Formula	Symmetry	Functional	Resistivity times mean free path along worst axis [×10⁻¹⁶ Ω m²]
AlB2-type titanium diboride	-	r2SCAN	26.2
La6Ru2N	P21/c	r2SCAN	45.3
VW8	I4/mmm, No. 139	r2SCAN	10.1
TaNb14Ir	Cmmm, No. 65	r2SCAN	9.45
Cr2Mn4Zn3N3	C2/c	r2SCAN	73.6
Hf2TiPd4As4	Pm, No. 6	r2SCAN	219
vanadium-gallium	Cmcm, No. 63	r2SCAN	28.9
Sc4Co2RhGa	R-3m, No. 166	r2SCAN	532